Calculated properties

At the DFT (r2SCAN) level, Hf$_2$Ti$_4$TaNb$_2$ (P-1) shows an interband part of Im ε(ω) at a photon energy of 3 eV of 19 and an interband part of Im ε(ω) at a photon energy of 5 eV of 9.3. According to DFT (r2SCAN), Ca$_4$GaSnN$_2$ (Amm2) has an interband part of Im ε(ω) at a photon energy of 0.5 eV of 25, an interband part of Im ε(ω) at a photon energy of 0.75 eV of 9.5, an interband part of Im ε(ω) at a photon energy of 1 eV of 8.7, an interband part of Im ε(ω) at a photon energy of 1.25 eV of 7.7, an interband part of Im ε(ω) at a photon energy of 1.5 eV of 6.1 and an interband part of Im ε(ω) at a photon energy of 2 eV of 6.8. At the DFT (r2SCAN) level, BaCu5AuP2 (P4/mmm) shows an interband part of Im ε(ω) at a photon energy of 0.5 eV of 9.9, an interband part of Im ε(ω) at a photon energy of 0.75 eV of 8.8, an interband part of Im ε(ω) at a photon energy of 1 eV of 17, an interband part of Im ε(ω) at a photon energy of 1.25 eV of 20, an interband part of Im ε(ω) at a photon energy of 1.5 eV of 16 and an interband part of Im ε(ω) at a photon energy of 2 eV of 15. According to DFT (r2SCAN), YMg$_3$ (Pm-3m) has an interband part of Im ε(ω) at a photon energy of 3 eV of 12 and an interband part of Im ε(ω) at a photon energy of 5 eV of 4.2. At the DFT (r2SCAN) level, CoTeSe$_2$ (C2/m) shows an interband part of Im ε(ω) at a photon energy of 3 eV of 12 and an interband part of Im ε(ω) at a photon energy of 5 eV of 5.6. According to r²SCAN+rVV10, LaBi$_2$ (Cmmm) has an interband part of Im ε(ω) at a photon energy of 0.5 eV of 53, an interband part of Im ε(ω) at a photon energy of 0.75 eV of 35, an interband part of Im ε(ω) at a photon energy of 1 eV of 30, an interband part of Im ε(ω) at a photon energy of 1.25 eV of 21, an interband part of Im ε(ω) at a photon energy of 1.5 eV of 21 and an interband part of Im ε(ω) at a photon energy of 2 eV of 22. At the DFT (r2SCAN) level, TiPtZn$_2$ (P2$_1$/m) shows an interband part of Im ε(ω) at a photon energy of 3 eV of 13 and an interband part of Im ε(ω) at a photon energy of 5 eV of 12. At the r²SCAN+rVV10 level, La4Bi2SeS (Imma) shows an interband part of Im ε(ω) at a photon energy of 3 eV of 10 and an interband part of Im ε(ω) at a photon energy of 5 eV of 7.4. According to r²SCAN+rVV10, HgSb$_2$ (Cmcm) has an interband part of Im ε(ω) at a photon energy of 0.5 eV of 49, an interband part of Im ε(ω) at a photon energy of 0.75 eV of 26, an interband part of Im ε(ω) at a photon energy of 1 eV of 28, an interband part of Im ε(ω) at a photon energy of 1.25 eV of 35, an interband part of Im ε(ω) at a photon energy of 1.5 eV of 36 and an interband part of Im ε(ω) at a photon energy of 2 eV of 35. At the DFT (r2SCAN) level, Ba$_2$AuGe (P2$_1$/m) shows an interband part of Im ε(ω) at a photon energy of 0.5 eV of 8.8, an interband part of Im ε(ω) at a photon energy of 0.75 eV of 11, an interband part of Im ε(ω) at a photon energy of 1 eV of 19, an interband part of Im ε(ω) at a photon energy of 1.25 eV of 18, an interband part of Im ε(ω) at a photon energy of 1.5 eV of 18 and an interband part of Im ε(ω) at a photon energy of 2 eV of 11. At the DFT (r2SCAN) level, LaPt$_5$Sb (R-3) shows an interband part of Im ε(ω) at a photon energy of 0.5 eV of 50, an interband part of Im ε(ω) at a photon energy of 0.75 eV of 51, an interband part of Im ε(ω) at a photon energy of 1 eV of 51, an interband part of Im ε(ω) at a photon energy of 1.25 eV of 39, an interband part of Im ε(ω) at a photon energy of 1.5 eV of 35 and an interband part of Im ε(ω) at a photon energy of 2 eV of 27. At the DFT (r2SCAN) level, Ag$_3$Ga$_3$Al$_2$ (C2/m) shows an interband part of Im ε(ω) at a photon energy of 0.5 eV of 71, an interband part of Im ε(ω) at a photon energy of 0.75 eV of 52, an interband part of Im ε(ω) at a photon energy of 1 eV of 47, an interband part of Im ε(ω) at a photon energy of 1.25 eV of 41, an interband part of Im ε(ω) at a photon energy of 1.5 eV of 34 and an interband part of Im ε(ω) at a photon energy of 2 eV of 27. According to DFT (r2SCAN), Sr$_3$Ta$_2$O$_2$N$_4$ (I4/mmm) has an interband part of Im ε(ω) at a photon energy of 3 eV of 4.7 and an interband part of Im ε(ω) at a photon energy of 5 eV of 5.1. At the DFT (r2SCAN) level, Ni$_5$Ga$_2$Al (Cmmm) shows an interband part of Im ε(ω) at a photon energy of 3 eV of 8.5 and an interband part of Im ε(ω) at a photon energy of 5 eV of 10. At the DFT (r2SCAN) level, AuSe$_2$ (P2$_1$/m) shows an interband part of Im ε(ω) at a photon energy of 0.5 eV of 0.06, an interband part of Im ε(ω) at a photon energy of 0.75 eV of 3.2, an interband part of Im ε(ω) at a photon energy of 1 eV of 9.8, an interband part of Im ε(ω) at a photon energy of 1.25 eV of 17, an interband part of Im ε(ω) at a photon energy of 1.5 eV of 16 and an interband part of Im ε(ω) at a photon energy of 2 eV of 20. At the DFT (r2SCAN) level, Zr$_3$PtCu$_2$Al$_3$ (P-62m) shows an interband part of Im ε(ω) at a photon energy of 0.5 eV of 38, an interband part of Im ε(ω) at a photon energy of 0.75 eV of 41, an interband part of Im ε(ω) at a photon energy of 1 eV of 34, an interband part of Im ε(ω) at a photon energy of 1.25 eV of 34, an interband part of Im ε(ω) at a photon energy of 1.5 eV of 25 and an interband part of Im ε(ω) at a photon energy of 2 eV of 21.